amorphous SiN1.333, hydrogen-on-nitrogen substitution (H_{N}), mean value for the sites sampled by HSE06 (remark: this method failed its lab check in oxides; a learned potential made the glass; only 2 of 6 sites gave a value) -> effective correlation energy U_eff at q = 0 2.77 eV
amorphous SiO2, osmium-on-silicon substitution (Os_{Si}), mean value for the sites sampled by HSE06 (remark: this method failed its lab check; a learned potential made the glass; HSE06 spreads holes too much in silica) -> effective correlation energy U_eff at q = +1 2.12 eV, effective correlation energy U_eff at q = 0 1.77 eV, effective correlation energy U_eff at q = -1 2.58 eV